Calculated properties

glassy Zr–La–O–N (23.6 at.% Zr, 14.4 at.% La, 48.3 at.% O and 13.6 at.% N) by r2SCAN (remark: a learned potential made the glass) → ε(0) 27.5
monoclinic Ga₃AlBi₃As (Pm) by r2SCAN (remark: without LO-TO splitting) → top zone-centre optical mode 315 cm-1
film of LaSF(001) on LaBr₃(101̄1) by r2SCAN+rVV10 → work of separation (WoS) 0.467 J/m2, shortest nearest-neighbour distance across the interface 2.96 Å, interfacial dipole -0.343 eV
orthorhombic Mg₂AsN₃ (Cmc2₁), Mg_As, atomic chemical potentials pinned by the products of host decomposition by r2SCAN with HSE06 band edges → E_f(q = -2, EF = E_VBM) 7.97 eV, E_f(q = -3, EF = E_VBM) 11.03 eV
tetragonal Ca₅Bi₃O (I4/mcm) by r2SCAN+rVV10 → atomic volume 28.1 Å³/atom
rhombohedral ordered AlP₀.₄As₀.₄Sb₀.₂ (R3m), at p = 3 GPa by PBEsol → lowest Γ-point phonon frequency excluding acoustic modes (imaginary reported as negative) 41.03 cm-1
trirutile ferrous tantalate, (0 0 1)-oriented surface, terminated by a half-occupied layer of FeO₂, with Ta beneath, from the bulk band edges by r2SCAN+U → CBM depth below vacuum 3.60 eV
tetragonal SmMnSbO (P4/nmm) by r2SCAN → density 6.99 g cm⁻³, energy relative to competing phases -63 meV atom⁻¹
tetragonal BaNi₂Ga₂ (I4/mmm) by PBEsol → N(E) within ~0.2 eV of EF 0.640 states/eV per atom, arithmetic mean of the Voigt and Reuss shear moduli 18.94 GPa, VRH-averaged elastic modulus E 51.87 GPa, elastic stiffness c11 98.37 GPa, elastic stiffness c12 47.41 GPa, elastic stiffness c13 55.08 GPa
tetragonal MgHf₂CoIr₂Al₂ (P4̄m2) by r2SCAN → EFG Vzz (Mg) 0.24 ×10²¹ V/m², η of the EFG at Mg 0.00, Mg NQCC (absolute value) 1.16 MHz, maximum magnesium nuclear quadrupole resonance (NQR) frequency 0.349 MHz, η of the EFG at Hf 0.72
cubic TaMnNi₄ (F4̄3m) by r2SCAN + SOC → μ_orb of Ta (spins ∥ a) -0.023 μB, μ_orb of Mn (spins ∥ a) 0.005 μB, μ_orb of Ni (spins ∥ a) 0.020 μB
orthorhombic BaLa₄Cr₄TiO₁₅ (Cmmm) by r2SCAN+U → average Bader charge of Ba 1.56 e, average Bader charge of La 2.16 e, average Bader charge of Cr 1.87 e, average Bader charge of Ti 2.35 e, average Bader charge of O -1.34 e
trigonal ordered LiCNTe₀.₅Se₀.₅ (P3m1) by PBEsol → E_form -0.12 eV atom⁻¹
monoclinic Ni₂Te₃O₈ (C2/c) by HSE06 → calculated minimum direct band gap 4.43 eV, calculated band gap with SOC 4.34 eV
film of CaAg(010) on HfTe₂(0001) by r2SCAN+rVV10 → work of separation (WoS) 1.12 J/m2, shortest nearest-neighbour distance across the interface 3.02 Å, contact potential difference -2.02 eV
rhombohedral Au₂SiSb (R3̄m) by r2SCAN → Au 5d partial density of states at the Fermi level per eV per Au atom 0.10, Si 3p partial density of states at the Fermi level per eV per Si atom 0.50, Sb 5s partial density of states at the Fermi level per eV per Sb atom 0.027, Sb 5p partial density of states at the Fermi level per eV per Sb atom 0.51